Calculated properties

Crystal & Symmetry & Functional & Result \\
\hline
Mn$_{3}$Al & I4/mmm & PET-OMat-S (machine-learned potential) & unit cell volume (8 atoms) 99.69 Å³; volume per atom 12.46 Å³ \\
Pu & Fddd & r2SCAN meta-GGA & cell volume V 138.3 Å³; number of atoms in the cell 8 \\
KIr4ZnP4 & I-4m2 & r2SCAN meta-GGA & volume of the conventional unit cell (Z = 2) 372.6 Å³ \\
beta-NaFeO2-type LiInS$_{2}$ & - & r2SCAN+rVV10 & cell volume 360.5 Å³; number of atoms in the cell 16 \\
YTiTaO$_{6}$ & P-31c & rSCAN & unit cell volume 223.4 Å³; number of formula units Z 2; volume per atom 12.41 Å³ \\
Ag$_{2}$CdSiSe$_{2}$S$_{2}$ & Pc & r2SCAN meta-GGA & unit cell volume (Z = 2) 384.2 Å³; volume per atom 24.01 Å³ \\
Ga$_{3}$AlAs$_{4}$ & I-42m & MACE-MPA-0 (machine-learned potential) & unit cell volume 377.3 Å³; number of formula units Z 2 \\
VN & P-62m & vdW-DF-cx & unit cell volume (6 atoms) 54.69 Å³ \\
HfZrTi$_{2}$Nb$_{2}$N$_{6}$ & Amm2 & HSE12s & conventional cell volume 253.9 Å³; number of formula units Z 2; volume per atom 10.58 Å³ \\
CaNi3Ga2 & P6/mmm & r2SCAN+rVV10 & volume of the unit cell (Z = 1) 87.78 Å³ \\
LaAuO$_{2}$ & P2/c & GGA-PBEsol & conventional cell volume (Z = 2) 142.1 Å³ \\
SrMg$_{2}$As$_{2}$ & P-3m1 & r2SCAN+rVV10 & volume of the conventional unit cell (Z = 1) 123.9 Å³ \\